We ran HSE06 on Sr5V3O13 (P6_3/m) and found that its electronic contribution to the dielectric constant is 3.13, its n is 1.77, its birefringence is 0.022, its sub-bandgap reflectance is 0.077 and its electronic polarizability volume is 32.3 Å³ per formula unit.
When NaPbTe (P-3m1) is calculated with HSE06 with spin-orbit coupling, the calculated band gap is 0.5 eV.